DFT results

compound; space group; functional; remark; Pugh's ratio B/G; longitudinal speed of sound [km/s]; transverse elastic wave velocity vt [km/s]; mean sound velocity vm [km/s]; Debye temperature θD [K]; minimum phonon thermal conductivity [W/m·K]
AuF3 (auric fluoride); P6122; r²SCAN+rVV10; -; 2.61; 2.59; 1.30; 1.46; 177; 0.48
ordered Zr0.25Ti0.75Sb; R3; DFT (r2SCAN); metallic, and in good metals electrons carry most of the heat; 1.91; 5.04; 2.80; 3.12; 339; 0.79
MnPd2Au6; C2/m; DFT (r2SCAN); metallic, and in good metals electrons carry most of the heat; 4.11; 3.56; 1.53; 1.73; 201; 0.56
Ca2CoRu3B4; P-4m2; DFT (r2SCAN); metallic, and in good metals electrons carry most of the heat; 1.99; 5.46; 3.00; 3.34; 405; 1.1